Within r2SCANh, Sn4GePI (#43) is found to have a total spin moment of 0.00 μB per formula unit.

Within r²SCAN, Hf6Pt2O (#139) is found to have a net moment of 0.00 μB/formula unit.

Li4Y3PaSe8 (#166) was studied in r²SCAN, where its net moment equals 0.00 μB/formula unit.

Mn3ZnTe4 (#215) was studied in HSE06 (remark: other calculations of this phase find no net moment), where its net moment equals 15.00 μB/formula unit.

Within r²SCAN, Hf3Pb2C2 (#166) is found to have a total magnetic moment per formula unit of 0.00 μB.

MnSiO3 (#15) was studied in r2SCAN+U, where its magnetic moment per formula unit equals 0.00 μB.

Within PBE+U, Fe2Co2Al2O9 (#55) is found to have a total magnetic moment of 0.00 μB per formula unit.

ReO3-type ScF3 was studied in r²SCAN, where its total magnetic moment equals 0.00 μB per formula unit.

Li3SiBO5 (#1) was studied in r²SCAN, where its net magnetic moment per formula unit equals 0.00 μB.

Li2CaGe (#59) was studied in HSE06, where its total spin moment per formula unit equals 0.00 μB.

Within HSE06, Tl2Ag2SnTe4 (#42) is found to have a magnetic moment of 0.00 μB per formula unit.

Within r2SCAN+rVV10, Mn6ZnGe (#187) (remark: another spin order may be lower) is found to have a magnetic moment of 21.58 μB per formula unit.